With PET-MAD-S 1.6 (machine-learned potential), we obtain for YAlInN$_{3}$ (space group P3m1) a unit-cell volume of 70.53 Å³ and a number of atoms in the cell of 6.
Calculations on triclinic CuWO4 (space group P-1) with r2SCAN+U+rVV10 yield a unit-cell volume (Z = 2) of 131.4 Å³.
With GFN1-xTB (tight binding), we obtain for CoNiSi4 (space group R-3m) a unit-cell volume (hexagonal axes, 36 atoms) of 511.6 Å³.
With PW91, we obtain for ZrNbF$_{6}$ (space group Fm-3m) a unit-cell volume of 584.0 Å³ and a number of atoms in the cell of 32.
Calculations on Ca$_{2}$AuC$_{2}$ (space group C2/m) with DFT (PBE) yield a unit-cell volume of 202.6 Å³ and a number of atoms in the cell of 10.
With HSE06+D3, we obtain for ordered Hf$_{0.5}$Zr$_{0.5}$Br$_{4}$ (space group P2) a unit-cell volume (10 atoms) of 346.9 Å³.
Calculations on europium (Eu) (space group Im-3m) with r2SCANh yield a unit-cell volume (2 atoms) of 92.18 Å³.
With DFT (r2SCAN), we obtain for Ni$_{2}$AuIn$_{2}$ (space group P4/mbm) a unit-cell volume of 160.2 Å³ and a number of atoms in the cell of 10.